Q: What does hybrid DFT (HSE06) give for ThCs$_2$I$_6$ (P$\bar{3}$m1)?
A: The unit-cell volume is 460.0 Å³ and the number of atoms in the cell is 9.

Q: What does MACE-MPA-0 (machine-learned potential) give for CdHgSeTe (R3m)?
A: The unit-cell volume (hexagonal axes) is 403.1 Å³ and the number of formula units Z is 3.